Computed values

When C2 Mo1 Si2 Ti3 in #25 is calculated with HISS, the volume is 13.2 Å3/atom. We ran DFT (r2SCAN) on Co2 Pt1 Ti3 in #123 (remark: doubtful) and found that its volume is 14.0 Å3/atom. When CaNiCl4 in I4/mcm is calculated with DFT (PBEsol), the volume is 21.3 Å3/atom. When La5Ag4Cd in P4/mmm (+1% biaxial strain in the (001) plane) is calculated with DFT (r2SCAN), the volume is 28.5 Å3/atom. When C1 Ce2 N2 O2 in #194 is calculated with DFT (r2SCAN), the volume is 16.0 Å3/atom. We ran r2SCAN+rVV10 on KLaPo2 in R-3m and found that its volume is 40.7 Å3/atom. When Al2 Co6 Y3 Zr1 in #160 is calculated with vdW-DF3-opt1, the volume is 15.1 Å3/atom. When Ti5W4 in P-3m1 is calculated with HISS, the volume is 16.2 Å3/atom.